r²SCAN+rVV10 run on ZnIn2P2Te [P-3m1, No. 164] finished: E_f = -0.32 eV/atom
r²SCAN+SOC run on Sr4RhNbO8 [Cmmm] finished: Seebeck coefficient S (undoped, DOS scattering, 900 K) = -988 μV/K